DFT results

crystal	symmetry	case	theory	remark	surface ionisation energy by G0W0 [eV]	surface electron affinity by G0W0 at the most stable face [eV]
BeCrV5B7As2O32	P2	(001) surface	band alignment in G0W0 (on r²SCAN's bands)	from the mean of two faces 1.4 eV apart	10.43	6.02